First-principles data

r²SCAN run on lithium perchlorate [F-43m, no. 216] finished: ρ = 1.51 g/cc, signed distance to the hull of all other phases (positive above) = 103 meV/atom, cohesive energy = 2.98 eV per atom; vs experiment: LiClO4 (orthorhombic, Pnma): density = 2.428 g/cm³
r²SCAN run on Sc5Rh2Cd5 [F-43m], no spin finished: ρ = 6.55 g/cc, cohesive energy = 3.51 eV per atom, density of states at the Fermi level = 0.684 per eV per atom
r²SCAN run on Li5Mn2BiP2 [I4/mmm] finished: ρ = 4.04 g/cc, signed distance to the hull of all other phases (positive above) = 35 meV/atom, cohesive energy = 3.02 eV per atom, density of states at the Fermi level = 0.11 per eV per atom
r²SCAN run on Na2AuBi [P63/mmc] finished: ρ = 7.06 g/cc, signed distance to the hull of all other phases (positive above) = 43 meV/atom, cohesive energy = 2.37 eV per atom, density of states at the Fermi level = 0.05 per eV per atom
r²SCAN run on Ti4Co5Si4 [P-43m] finished: ρ = 5.74 g/cc, cohesive energy = 5.31 eV per atom, density of states at the Fermi level = 0.57 per eV per atom
r2SCAN+rVV10 run on rubidium tin trichloride [P21/c, no. 14] finished: ρ = 3.36 g/cc, signed distance to the hull of all other phases (positive above) = -11 meV/atom, cohesive energy = 3.34 eV per atom
r²SCAN run on LiMg3Au4Ge4 [P-43m, no. 215] finished: ρ = 8.27 g/cc, signed distance to the hull of all other phases (positive above) = 63 meV/atom, cohesive energy = 3.33 eV per atom, density of states at the Fermi level = 0.35 per eV per atom
r²SCAN run on TlFe(CO3)2 [R-3, no. 148] finished: ρ = 4.89 g/cc, signed distance to the hull of all other phases (positive above) = -26 meV/atom, cohesive energy = 5.33 eV per atom
r²SCAN run on CaMgBeP2 [P3m1] finished: ρ = 2.37 g/cc, cohesive energy = 3.77 eV per atom
r²SCAN run on BaGaSn2 [I4/mmm, no. 139] finished: ρ = 5.86 g/cc, cohesive energy = 3.26 eV per atom, density of states at the Fermi level = 0.40 per eV per atom
PBE run on NaClF2 [I-4m2, no. 119] finished: ρ = 1.66 g/cc, signed distance to the hull of all other phases (positive above) = 15 meV/atom, cohesive energy = 2.79 eV per atom
r²SCAN run on Eu2SeF2 [P-3m1] finished: ρ = 6.59 g/cc, signed distance to the hull of all other phases (positive above) = 33 meV/atom, cohesive energy = 5.08 eV per atom
r2SCAN+U run on Sr4Mn4O11 [Cm] finished: ρ = 5.24 g/cc, signed distance to the hull of all other phases (positive above) = 62 meV/atom
r²SCAN run on Li4BaP2 [R-3m, no. 166] finished: ρ = 2.80 g/cc, signed distance to the hull of all other phases (positive above) = -12 meV/atom, cohesive energy = 3.10 eV per atom
r²SCAN run on Na2Ra [I4/mmm, no. 139] finished: ρ = 2.99 g/cc, signed distance to the hull of all other phases (positive above) = 34 meV/atom, cohesive energy = 1.19 eV per atom, density of states at the Fermi level = 0.71 per eV per atom
r²SCAN run on YPtP [P63/mmc, no. 194] finished: ρ = 9.19 g/cc, cohesive energy = 5.91 eV per atom, density of states at the Fermi level = 0.308 per eV per atom
r2SCAN+rVV10 run on EuSiSe3 [P-1] finished: ρ = 5.09 g/cc, signed distance to the hull of all other phases (positive above) = 46 meV/atom, cohesive energy = 4.27 eV per atom
r²SCAN run on thallium hexafluoroaluminate [Fm-3m, no. 225] finished: ρ = 7.21 g/cc, signed distance to the hull of all other phases (positive above) = 17 meV/atom, cohesive energy = 4.22 eV per atom
r2SCAN+D3 run on LiBiO2 [Ibam] finished: ρ = 7.36 g/cc, signed distance to the hull of all other phases (positive above) = -15 meV/atom
r2SCAN+D4 run on NaCl-type copper(I) bromide finished: ρ = 6.32 g/cc, signed distance to the hull of all other phases (positive above) = 184 meV/atom; vs experiment: CuBr (sphalerite, F-43m): density = 5.26 g/cm³ (shock-synthesized, metastable contracted cell)
r²SCAN run on W2OsB2 [P4/mbm, no. 127] finished: ρ = 17.22 g/cc, signed distance to the hull of all other phases (positive above) = 157 meV/atom, cohesive energy = 7.43 eV per atom, density of states at the Fermi level = 0.41 per eV per atom
PBEsol run on szomolnokite (FeSO4·H2O) finished: ρ = 3.11 g/cc; vs experiment: density = 3 g/cm³ (monoclinic, 298 K)
r²SCAN run on EuCo2Al9 [P6/mmm, no. 191] finished: ρ = 4.14 g/cc, signed distance to the hull of all other phases (positive above) = -33 meV/atom, cohesive energy = 4.07 eV per atom, density of states at the Fermi level = 0.16 per eV per atom
r2SCAN+rVV10 run on silver bismuth telluride [P3m1, no. 156] finished: ρ = 7.50 g/cc, signed distance to the hull of all other phases (positive above) = 27 meV/atom, cohesive energy = 2.85 eV per atom; vs experiment: AgBiTe2 (room-temperature phase, hexagonal): density = 8.3 g/cm³ (298 K, not thermodynamically stable, X-ray)